DFT results

SOGGA run on K2Li2SnSe4 (C2/m) finished: unit cell volume (Z = 2) = 432.2 Å³
PET-OMAD-S+D3(BJ) (machine-learned potential) run on normal spinel magnesium aluminum oxide finished: unit cell volume = 524.3 Å³, number of atoms in the cell = 56, volume per atom = 9.362 Å³
r²SCAN+D4 run on monoclinic (PCl3)(PIBr2Cl2) (Cm, No. 8) finished: unit cell volume (20 atoms) = 698.8 Å³
PBEsol run on orthorhombic InGaSSe (Pmn2_1, No. 31) finished: unit cell volume = 181.7 Å³, number of formula units Z = 2
r²SCAN+rVV10 run on Mg2CdZn2Se5 (I-4m2) finished: unit cell volume (20 atoms) = 500.0 Å³, volume per atom = 25.00 Å³
r2SCAN run on orthorhombic Er3RhB4 (Pmmm, No. 47) finished: unit cell volume = 108.9 Å³, number of formula units Z = 1, volume per atom = 13.61 Å³
LDA run on trigonal BaIrPtO6 (P312, No. 149) (remark: doubtful) finished: unit cell volume = 130.5 Å³, number of atoms in the cell = 9, volume per atom = 14.50 Å³
MACE-MPA-0 (machine-learned potential) run on monoclinic TaW3Si8 (C2/m, No. 12) finished: unit cell volume = 329.5 Å³, number of formula units Z = 2